First-principles data

r2SCAN+rVV10 predicts that the (010) GaSe2 surface in P-1, #2 has a surface ionization energy of 4.92 eV. r2SCAN meta-GGA gives B on Si's site next to B on Si's site in beta-Si3N4 in P63/m a transition level above valence band (-1/-2) of 1.37 eV.